[hybrid DFT (HSE06)] Mg2C (Fm-3m), carbon-site vacancy (remark: further charges may be stable): transition level above valence band (+2/+1) = 1.33 eV, transition level below conduction band (+2/+1) = 0.07 eV, transition level above valence band (+1/0) = 1.38 eV, transition level below conduction band (+1/0) = 0.02 eV
[HSE06 with spin–orbit coupling] BaGeTeO6 (P-6c2), conduction-band electrons: highest power factor over relaxation time (300 K) = 2.8 ×10¹⁰ W/(m K² s), highest power factor over relaxation time (600 K) = 8.3 ×10¹⁰ W/(m K² s), highest power factor over relaxation time (900 K) = 14 ×10¹⁰ W/(m K² s)
[hybrid DFT (HSE06)] Cr2Ti5O13 (P-1): theoretical least direct gap = 2.86 eV
[r2SCAN+rVV10] Cs5NbS4F2 (Amm2): theoretical least direct gap = 3.10 eV
[r2SCAN+rVV10] SnGeSeS (Pmc21): density = 5.21 g/cm³, energy above competing phases = 41 meV/atom, cohesive energy = 3.67 eV/atom
[r2SCAN+rVV10] SnSbTe2 (P4/mmm): interband ε2 (3 eV) = 8.1, interband ε2 (5 eV) = 1.5
[r2SCAN+rVV10 shifted to the HSE06 gap] Ag2HgGeTe3Se (Cm): theoretical onset above band gap = 0.04 eV, onset of direct absorption at 10 per μm = 1.41 eV, direct absorption at 589 nm = 27 per μm, efficiency of an ideal solar cell 0.5 μm thick by direct absorption = 15.3 %
[DFT (r2SCAN)] InAl2N3 (Cmc21): electrons per atom (filled shells, N 2p) = 4.5, band centre from the valence band top (filled shells, N 2p) = -2.12 eV
[r2SCAN with HSE06 band edges] K2Sn(NH2)6 (R-3), hydrogen-site vacancy, site 18f at 0.04 0.76 0.3: emission width at 300 K (hole capture at charge -1) = 0.59 eV
[DFT (r2SCAN)] K2Be(SeO4)2·2H2O (P21/c): elastic constant (C46) = 1.2 GPa
[r2SCAN with HSE06 band edges] Li7TaO6 (R3), Ni on Li's site, site 9b at 0.02 0.73 0.56: emission width at 300 K (hole capture at charge 0) = 0.79 eV
[DFT (PBEsol)] CaNi4Sn6 (I-42m), (0 0 1) face, 14.0 Å film: density of states within about 0.2 eV of the Fermi level = 0.464 states/eV per atom
[DFT (r2SCAN)] YGe3N5 (P-6m2): energy of formation = -0.3 eV per atom
[r2SCAN+U+rVV10] MnMoO4 (I-4): mean Bader basin volume (Mn) = 13.0 Å³, mean Bader basin volume (Mo) = 11.5 Å³, mean Bader basin volume (O) = 19.9 Å³
[DFT (r2SCAN)] MnRh3Zn3 (R-3m): absorption of a small sphere in water (400 to 700 nm) = 15 μm²/μm³, absorption of a small sphere in water (700 to 1350 nm) = 6.0 μm²/μm³
[DFT (r2SCAN)] Pd4AuZn5 (P4/mmm): bulk modulus = 154 GPa
[DFT (r2SCAN)] BaPt3Ga4 (P4/mmm): quadrupole coupling size (Ga) = 9.60 MHz, highest NQR line (Ga) = 4.95 MHz
[B3PW91] Rb2GeF4Br2 (I4/mmm): theoretical smallest direct gap = 5.757 eV
[r2SCAN+U shifted to the HSE06 gap] LaFePoO6 (P-31c): refractive index at 589 nm (across c) = 2.20, refractive index at 589 nm (along c) = 2.09
[DD-RSH-CAM] CsRbK2Cl4 (P2/m): onset of strong absorption (10 per μm) = 9.156 eV, reflectance at 589 nm = 3.742 %, refractive index at 589 nm = 1.480, extinction coefficient at 589 nm = 0.000, refractive index at 193 nm = 1.580, extinction coefficient at 193 nm = 0.000
[DFT (r2SCAN)] Ruddlesden–Popper NaSmTiO4 (P4/nmm): distance to the next valence band = 0.00 eV
[DFT (PBEsol)] BaAs3 (P21/c), (0 1 0) face, 7.8 Å film: surface electron affinity = 3.8 eV
[r2SCAN+U shifted to the HSE06 gap] Fe4OF6 (C2/c): refractive index at long wavelengths = 1.66, electronic permittivity = 2.74, refractive index at 589 nm = 1.68, birefringence at long wavelengths = 0.017, birefringence at 589 nm = 0.018, Abbe number = 40
[r2SCAN+rVV10] rhombohedral ZnTiO3 (10-14) on cubic Cs2PtCl6 (110): work of separation = 0.385 J/m², shortest distance across = 2.72 Å, interface dipole = 0.343 eV
[hybrid DFT (HSE06)] LiVP2Se6 (C2): theoretical layer band gap = 1.71 eV
[r2SCAN+rVV10] BaSeS2 (P-421m): energy above hull = 0.0 meV/atom, cohesive energy = 4.08 eV/atom, density = 4.58 g/cm³
[DFT (r2SCAN)] Ba3Ta4O12 (Im-3m), neutral barium-site vacancy, Ba-rich: unrelaxed formation energy = 3.59 eV, change of net moment = 0.0 μB
[rigid-ion Morse (force field)] LN-type ZnTiO3: energy relative to the R-3 order with 25% unlike pairs = -53.42 meV/atom
[hybrid DFT (HSE06)] melt-quenched amorphous Si2N2O, antimony substitutional on silicon (remark: this method failed its lab check in oxides; a learned potential made the glass): standard deviation over sites of the transition level above valence band (+1/0) = 0.56 eV, standard deviation over sites of the transition level above valence band (0/-1) = 0.44 eV, standard deviation over sites of the transition level above valence band (+1/-1) = 0.48 eV
[DFT (r2SCAN)] Mg2ZnGa (Amm2): elastic constant (C11) = 132 GPa, elastic constant (C12) = 36.7 GPa, elastic constant (C13) = 27.9 GPa, elastic constant (C22) = 57.4 GPa, elastic constant (C23) = 44.7 GPa, elastic constant (C33) = 122 GPa
[r2SCAN with HSE06 band edges] Ti3GeO8 (C222), Cl on O's site, site 8l at 0.25 0.46 0.75 (remark: further charges may be stable): unpaired electrons (charge +1) = 0.00, unpaired electrons (charge 0) = 1
[r2SCAN+U] CoMn2TiO6 (R3): magnetisation = 0.56 T